Calculated properties

Ta3NbV2C6 in P4mm was studied in PET-OMat-S (machine-learned potential), where its unit cell volume (12 atoms) equals 127.9 Å³.
AlTiV2O6 in R3 was studied in r2SCAN+U, where its unit cell volume (hexagonal axes, 30 atoms) equals 296.4 Å³ and its volume per atom equals 9.880 Å³.
BaCa3Pd6Cu2 in R3m was studied in DFT (r2SCAN), where its unit cell volume (hexagonal axes) equals 682.4 Å³ and its number of atoms in the cell equals 36.
PtPd5Cu6 in Cmmm was studied in PET-OMat-S (machine-learned potential), where its unit cell volume (Z = 2) equals 327.3 Å³ and its volume per atom equals 13.64 Å³.